Calculated properties

Ba4LaSe5 [No. 139] by r2SCAN+rVV10 → DOS at the Fermi level 0.24 per eV per atom
Ti2IrPdAl2 [No. 187] by r2SCAN → net magnetization 0.0 μB/atom
YIrSn [Pnma], (001) surface, 11.9 Å film by HSE12s → density of states N(E) averaged over approximately E_F ± 0.2 eV 0.536 states/eV per atom
PuNi3-type YNi3 by r2SCAN → elastic shear modulus 59.6 GPa, E 157 GPa, Poisson ratio 0.32, density ρ 7.79 g/cm³, bulk modulus of elasticity 144 GPa, universal elastic anisotropy index 0.21
LaY2Pt4 [No. 71] by r2SCAN → enthalpy of formation -1.3 eV per atom
VTe [No. 194] by r2SCAN+rVV10 → density ρ 6.45 g/cm³, decomposition energy ΔE_d (compound minus competing phases) 63 meV/atom, E_coh per atom 4.26 eV per atom
TiVO4 [No. 109] by r2SCAN+U shifted to the HSE06 gap → refractive index extrapolated to infinite wavelength 2.53, electronic part of the relative permittivity (ε_el) 6.39, optical constant n at 589 nm 2.71, birefringence in the long-wavelength limit 0.011, optical anisotropy Δn (589 nm) 0.029, absorption threshold for vertical transitions at α = 1 μm⁻¹ 2.39 eV
CoNbN2 [No. 186] by r2SCAN → K_0 240 GPa
Cu8O7 [No. 8] by r2SCAN → net magnetization 0.0 μB/atom
Cs2CuF4 [No. 64] by r2SCAN → mean atomic volume 20 A^3/atom
Zr5Cr [No. 65] by PBEsol (remark: doubtful: it relaxed to a cell whose proportions differ from the given one's by over 8%) → net magnetization 0.1 μB/atom
rock-salt ScAs [Fm-3m] by r2SCAN → Sc 3d PDOS at E_F (states/eV/Sc atom) 0.13, As 4s PDOS at E_F (states/eV/As atom) 0.00, As 4p PDOS at E_F (states/eV/As atom) 0.074
KMoO3 [No. 221] by r2SCAN+rVV10 (remark: the magnetic order is undecided) → maximum local moment m_max 0.07 Bohr magnetons, magnetization 0.03 T, absolute DOS spin polarization at E_F 3 %, energy of the lowest non-ferromagnetic order relative to the ferromagnetic state 0.0 meV per magnetic atom
ZrHf2Se4Te2 [No. 156], in the ZrPt2Se4Te2 lattice by rVV10 → lowest zone-center optical phonon frequency (negative if imaginary) 36.00 cm-1
YGe3 [Cmcm], (110) surface, 7.8 Å film by HSE06 (remark: doubtful: it includes the strain energy of another functional's geometry) → surface energy σ 1.1 J/m2
Mo6Co6C [No. 227] by r2SCAN → elastic constant C11 426 GPa, elastic constant C12 181 GPa, elastic constant C44 85.0 GPa